Computed values

orthorhombic La4CrWO12 (lanthanum chromium tungsten oxide) [No. 38]
functional: GGA-PBEsol
unit cell volume (36 atoms): 574.1 Å³

NaAg3HfTe4 [P-43m]
functional: r2SCAN+rVV10
conventional cell volume (Z = 1): 286.6 Å³